Computed values

GaMn2Zn in P4/mmm | DFT-r2SCAN | formation energy from the elements -0.16 eV per atom
(110)-oriented pyrochlore Lu2O7Ti2 surface | DFT-r2SCAN | surface formation energy 1.34 J m-2
IrPtNi4Si6 in Pmm2 | DFT-PBEsol | near-Fermi-level density of states (DOS, window half-width ≈ 0.4 eV) 0.260 states/eV per atom
Ba2BiInSe5 in Cmc21, point defect Sn_In | DFT-HSE06 | (+1/0) donor level above the valence band 1.43 eV | (+1/0) donor level below the conduction band 0.35 eV | (0/−1) acceptor level above the valence band 1.46 eV | (0/−1) acceptor level below the conduction band 0.32 eV
CaCl6LiPu in P-31c | r2SCAN+rVV10 | average volume per atom 25.6 Å³/atom
C2SiZr in P3m1 | LDA (VWN) | CBM effective mass 0.24 m_0
(001)-oriented MoRh2 surface in Pnma, film thickness 16.4 Å | DFT-HSE06 | electron work function 4.26 eV
SrLa2GeN4 in Cmcm | DFT-r2SCAN | computed dE_g^dir/d ln V 0.78 eV | bulk modulus (K) 107 GPa
Cl4Cs2F2Ge in I4/mmm | SevenNet-l3i5 (machine-learned potential) (remark: without LO-TO splitting) | highest optical phonon frequency at Γ 530 cm⁻¹
a-HfSiO4, vanadium-for-Hf substitution, site average | DFT-HSE06 (remark: this method failed its lab check; a learned potential made the glass) | (+1/0) donor level above the valence band 1.84 eV | (+1/0) donor level below the conduction band 4.10 eV | (0/−1) acceptor level above the valence band 3.18 eV | (0/−1) acceptor level below the conduction band 2.76 eV | (−1/−2) double acceptor level above the valence band 5.02 eV | (−1/−2) double acceptor level below the conduction band 0.92 eV
C3Cr10Mo in Fm-3m | DFT-r2SCAN | N(EF) 0.53 per eV per atom
FeGa4Al in I4/mcm | DFT-r2SCAN | Fe 3d projected DOS at the Fermi level (states/eV per Fe atom) 0.71 | Ga 4s projected DOS at the Fermi level (states/eV per Ga atom) 0.055 | Ga 4p projected DOS at the Fermi level (states/eV per Ga atom) 0.22 | Al 3p projected DOS at the Fermi level (states/eV per Al atom) 0.083
ordered Hf0.75Ti0.25O2 in I-42m | DFT-r2SCAN | ΔE_hull 35 meV per atom | atomization energy per atom 7.52 eV per atom | volumetric mass density 9.04 g/cm³ | ΔEf with SOC -3.643 eV per atom
B2Nb2Os in P4/mnc | DFT-r2SCAN | absorption cross section per unit volume of a small sphere in water from 400 to 700 nm 11 μm²/μm³ | absorption cross section per unit volume of a small sphere in water from 700 to 1350 nm 4.5 μm²/μm³
MnRb2Te2 in Ibam | r2SCAN+rVV10 | mean force-constant self-term for Rb 26 N/m | mean force-constant self-term for Mn 86 N/m | mean force-constant self-term for Te 69 N/m
Ag2Cl6LiZn in P1 | DFT-r2SCAN | per-atom electron population of the occupied Ag(4d) states 9.7 | barycentre of the filled part of the Ag 4d band referenced to the Fermi energy -2.65 eV | per-atom electron population of the occupied Zn(3d) states 10 | barycentre of the filled part of the Zn 3d band referenced to the Fermi energy -6.15 eV | per-atom electron population of the occupied Cl(3p) states 5.6 | barycentre of the filled part of the Cl 3p band referenced to the Fermi energy -2.63 eV